Computed values

Mn3RuIr12 in P4/mmm
functional: r2SCAN meta-GGA
energy above hull (E_hull): 10 meV per atom
cohesive energy Ec: 6.53 eV per atom
D(EF): 0.80 per eV per atom
unrenormalised electronic heat capacity coefficient: 30.1 mJ/(mol K²)
density ρ: 19.12 g/cc
ΔHf (incl. SOC): -0.197 eV per atom

Sr2GaSbO6 in I4/m
functional: r2SCAN meta-GGA
average atomic volume at 300 K: 12.36 Å³/atom
density ρ at T = 300 K: 6.22 g/cc
static bulk modulus: 169 GPa
B(0 K): 164 GPa
B(300 K): 160 GPa
constant-pressure heat capacity at 300 K: 204 J/(mol K)
lab value: density = 6.22 g/cm³ (tetragonal)

CuSn2 in Pnma
functional: r2SCAN meta-GGA
energy above hull (E_hull): 118 meV per atom
cohesive energy Ec: 3.35 eV per atom
D(EF): 0.37 per eV per atom
unrenormalised electronic heat capacity coefficient: 2.61 mJ/(mol K²)
density ρ: 7.80 g/cc
ΔHf (incl. SOC): 0.123 eV per atom

Mg2ZnS3 in Cc
functional: r2SCAN meta-GGA
vibrational contribution to the entropy at 50 K: 13.2 J/(mol K)
vibrational contribution to the entropy at 100 K: 45.0 J/(mol K)
vibrational contribution to the entropy at 200 K: 109.8 J/(mol K)
vibrational contribution to the entropy at 298 K: 159.6 J/(mol K)
vibrational contribution to the entropy at 600 K: 257.4 J/(mol K)
vibrational contribution to the entropy at 1000 K: 331.8 J/(mol K)

Mn2CuZn12 in #47
functional: r2SCAN meta-GGA
energy above hull (E_hull): 80 meV per atom
cohesive energy Ec: 1.87 eV per atom
D(EF): 0.30 per eV per atom
unrenormalised electronic heat capacity coefficient: 10.8 mJ/(mol K²)
density ρ: 7.20 g/cc

rock-salt BaSe in #225
functional: PET-OMAD-S (machine-learned potential)
direction-averaged CLTE at 300 K: 14.99 ppm/K
thermodynamic Grüneisen parameter γth at 300 K: 1.511
heat capacity at constant pressure (300 K): 50.00 J/(mol K)
S_298.15: 93.38 J/(mol K)
lab value: standard entropy = 89.6 J/(mol K) (298 K)

BaNiAuGa2 in #129
functional: r2SCAN meta-GGA
energy above hull (E_hull): 124 meV per atom
cohesive energy Ec: 3.64 eV per atom
D(EF): 0.52 per eV per atom
unrenormalised electronic heat capacity coefficient: 6.15 mJ/(mol K²)
density ρ: 8.36 g/cc
ΔHf (incl. SOC): -0.489 eV per atom

Mg2NiAu in #123
functional: r2SCAN meta-GGA
energy above hull (E_hull): 87 meV per atom
cohesive energy Ec: 3.20 eV per atom
D(EF): 0.43 per eV per atom
unrenormalised electronic heat capacity coefficient: 4.04 mJ/(mol K²)
density ρ: 8.08 g/cc
ΔHf (incl. SOC): -0.334 eV per atom